r2SCAN predicts that Mg8IrGa2 (C2/m) has a worst-axis resistivity scaling figure of merit ρ0 × λ of 19.2 ×10⁻¹⁶ Ω m².
r2SCAN gives CsNa3TiO4 (P-1) an energy spacing of the two uppermost valence bands of 0.00 eV.
r2SCAN gives Zr5Rh2In4 (Pbam) a mean net atomic charge of Zr from Bader analysis of 1.27 e, a mean net atomic charge of Rh from Bader analysis of -1.75 e and a mean net atomic charge of In from Bader analysis of -0.72 e.
r2SCAN shifted to the HSE06 gap predicts that Pt(PO4)(OH) (P-1) has an optical absorption edge at 1 μm⁻¹ (direct transitions only) of 3.49 eV, a calculated offset of the absorption onset above the band gap of 0.20 eV, an optical absorption edge at 10 μm⁻¹ (direct transitions only) of 3.77 eV, a linear absorption coefficient (direct transitions, 589 nm) of 0.00 per μm and a maximum theoretical PV efficiency for a 0.5-micrometer-thick absorber (direct absorption only) of 1.4 %.
r2SCAN gives Ti8Ge (I4/mmm) (uniaxial strain ∥ [110]: +2%, transverse dimensions constant) an electronic density of states near the Fermi level (within about 0.2 eV) of 1.162 states/eV per atom, an energy difference ΔE with respect to the unstrained lattice of 2.914 meV/atom and an applied uniaxial stress (σ > 0 for tension) of 3.003 GPa.
r2SCAN with HSE06 band edges predicts that the Sb_Te defect in Ba2SrTeO6 (R-3) has an unpaired electron count at charge +1 of 0.00, an unpaired electron count at charge 0 of 1 and an unpaired electron count at charge -1 of 0.00.
r2SCAN + spin-orbit coupling predicts that LiGe (I41/a) (remark: The undoped crystal's own electrons and holes change the coefficient by 10 μV/K or more up to 10²⁰ per cm³ at 300 K, up to 10²⁰ at 600 K and up to 10²⁰ at 900 K, and the second set's often at heavier doping and lower temperature too. Those values, of which some even have their sign reversed, hang on the overlap, and on giving electrons and holes the same relaxation time. r2SCAN can close a real gap. HSE06 gives these bands no gap) has a relaxation-time-normalized electrical conductivity of the undoped crystal at 300 K of 28 ×10¹⁸ per Ω m s, a relaxation-time-normalized electrical conductivity of the undoped crystal at 600 K of 32 ×10¹⁸ per Ω m s and a relaxation-time-normalized electrical conductivity of the undoped crystal at 900 K of 39 ×10¹⁸ per Ω m s.
r2SCAN predicts that Li5NbO5 (C2/m) has a D_calc of 3.24 g/cm3, a formation energy ΔEcp relative to the most competing phases of 10 meV/atom and an E_coh of 5.05 eV/atom.